formula & space group & theory & colour CIELAB (L*) & colour CIELAB (a*) & colour CIELAB (b*) & colour CIELAB (C*) \\
\hline
Ca2PtB10 & Pbam & r2SCAN meta-GGA & 71 & 1 & -2 & 3 \\
Ta2Si & Pnma & r2SCAN meta-GGA & 78 & -1 & 3 & 4 \\
Ni7GaGe2 & I4/mmm & r2SCAN meta-GGA & 81 & 2 & 8 & 9 \\
V5Mo3 & P4/mmm & r2SCAN meta-GGA & 82 & -2 & 3 & 4 \\
NiAu2Zn & P4mm & r2SCAN meta-GGA & 81 & 0.00 & 5 & 5 \\
Sr2MgAg4In3 & P-4m2 & r2SCAN meta-GGA & 88 & -2 & 12 & 13 \\
Na2SrAg2As2 & R-3m & r2SCAN meta-GGA & 68 & -1 & -1 & 1 \\
CsEuS2 & P63/mmc & r2SCAN+rVV10 & 44 & 0.00 & -5 & 5 \\